DFT results

Calculations on MgHgPt$_3$Si [R3m, No. 160] with r2SCAN yield a cell volume (hexagonal axes) of 296.2 Å³, a number of formula units Z of 3 and a volume per atom of 16.46 Å³.
Calculations on Li2SiS3 [Cc] with PBEsol yield a unit cell volume of 458.8 Å³ and a number of formula units Z of 4.
With r2SCAN, we obtain for UPu$_4$O$_{10}$ [I4/m, No. 87] a unit cell volume (30 atoms) of 395.1 Å³.
Calculations on PbV$_2$O$_5$ [Pmmn, No. 59] with r²SCAN+rVV10 yield a unit cell volume (16 atoms) of 205.6 Å³.
Calculations on V$_3$O$_2$ [P4/nmm, No. 129] with r2SCAN yield a unit-cell volume of 104.1 Å³ and a number of atoms in the cell of 10.
Calculations on PrFe$_4$B$_4$ [P4$_2$/n, No. 86] with r2SCAN yield a volume of the unit cell (18 atoms) of 197.3 Å³.
With SevenNet-l3i5 (machine-learned potential), we obtain for K6Fe2O5 [Cm] a unit cell volume (26 atoms) of 549.9 Å³ and a volume per atom of 21.15 Å³.
With MEAM (force field), we obtain for TiPd$_4$ [I4/m, No. 87] a volume of the conventional unit cell (Z = 2) of 148.7 Å³.
With PET-OMAD-S (machine-learned potential), we obtain for half-Heusler LiMgN a cell volume of 123.0 Å³ and a number of formula units Z of 4.
With WC, we obtain for Rb$_2$Li$_2$SSe [P4mm, No. 99] a volume of the conventional unit cell (6 atoms) of 147.6 Å³ and a volume per atom of 24.60 Å³.
Calculations on RhSeSO8 [Cm] with MACE-MPA-0+D3(BJ) (machine-learned potential) (remark: doubtful: it relaxed to a cell whose proportions differ from the given one's by over 8%) yield a unit-cell volume (Z = 2) of 332.4 Å³.
With r2SCAN, we obtain for TaW3B4 [Pmm2] a cell volume V of 84.40 Å³ and a number of atoms in the cell of 8.
Calculations on Tm$_2$CdPb$_3$ [Cmmm, No. 65] with r2SCAN yield a volume of the conventional unit cell of 315.5 Å³, a number of atoms in the cell of 12 and a volume per atom of 26.29 Å³.
With r2SCAN, we obtain for Ba(O2)3 [C2/c] a cell volume of 455.6 Å³ and a number of atoms in the cell of 28.
Calculations on SrSn2Sb2 [P-3m1] with r2SCAN yield a unit-cell volume of 170.1 Å³ and a number of formula units Z of 1.
With PBEsol, we obtain for ZnHgGe$_2$P$_2$As$_2$ [P1, No. 1] a unit cell volume of 178.7 Å³ and a number of formula units Z of 1.
With PET-OMAD-S+D3(BJ) (machine-learned potential), we obtain for Ca$_2$CuO$_2$I [R$\bar{3}$m, No. 166] a unit-cell volume (hexagonal axes, Z = 3) of 347.3 Å³ and a volume per atom of 19.29 Å³.
With PET-OMat-S+D3(BJ) (machine-learned potential), we obtain for AlGa$_3$Se$_8$ [P1, No. 1] a cell volume V of 298.9 Å³ and a number of atoms in the cell of 12.
Calculations on TiPt$_2$ [Immm, No. 71] with r2SCAN yield a unit cell volume (6 atoms) of 91.50 Å³.
With PBEsol, we obtain for Mg4Cd4Te3SSe4 [P1] a unit cell volume (16 atoms) of 369.8 Å³ and a volume per atom of 23.11 Å³.
Calculations on Li$_6$SbAsO$_8$ [P2, No. 3] with SevenNet-l3i5 (machine-learned potential) yield a unit-cell volume (16 atoms) of 148.8 Å³.
Calculations on Sn2Ge2As3P [C2] with MACE-MPA-0 (machine-learned potential) yield a unit cell volume of 415.1 Å³ and a number of atoms in the cell of 16.
With r2SCAN, we obtain for Tc3Co [Pmm2] a volume of the conventional unit cell of 212.5 Å³ and a number of atoms in the cell of 16.
Calculations on zinc-blende ZnS with Stillinger-Weber (force field) yield a cell volume V (Z = 4) of 158.0 Å³.
Calculations on MnP-type MoAs [Pnma, No. 62] with r2SCAN yield a volume of the conventional unit cell of 130.2 Å³, a number of atoms in the cell of 8 and a volume per atom of 16.27 Å³.
Calculations on Ge$_2$ZrTiO$_8$ [Imm2, No. 44] with PBEsol yield a conventional cell volume (24 atoms) of 252.4 Å³ and a volume per atom of 10.52 Å³.
Calculations on Cr$_6$InP [Pm$\bar{3}$, No. 200] with SevenNet-l3i5 (machine-learned potential) yield a volume of the unit cell (Z = 1) of 99.11 Å³.
With HSE06, we obtain for SiC$_2$N$_4$ [Pn$\bar{3}$m, No. 224] a unit cell volume of 292.3 Å³, a number of formula units Z of 2 and a volume per atom of 20.88 Å³.
With HSEsol, we obtain for Zr$_3$CuN [Cmcm, No. 63] a conventional cell volume (20 atoms) of 323.1 Å³ and a volume per atom of 16.15 Å³.
With TPSS, we obtain for B19 TiNi [Pmma, No. 51] (remark: doubtful: it relaxed to a cell whose proportions differ from the given one's by over 8%) a cell volume V of 52.50 Å³ and a number of formula units Z of 2.
Calculations on SrCr$_2$As$_2$O$_8$ [P1, No. 1] with PBE+U yield a unit cell volume (13 atoms) of 202.8 Å³.
Calculations on Zn2TeSe [P-4m2] with r²SCAN+rVV10 yield a conventional cell volume (4 atoms) of 100.8 Å³.